With r2SCAN+rVV10, we obtain for Sb2AsSe (Cm) a states at the Fermi level of 0.31 per eV per atom. With r2SCAN meta-GGA, we obtain for TiWRh6 (P4/mmm) a states at the Fermi level of 0.47 per eV per atom. With r2SCAN meta-GGA, we obtain for MnGeOS (P4/nmm) a states at the Fermi level of 0.40 per eV per atom. With r2SCAN meta-GGA, we obtain for ZrNbCu2Si4 (P4mm) a states at the Fermi level of 0.18 per eV per atom.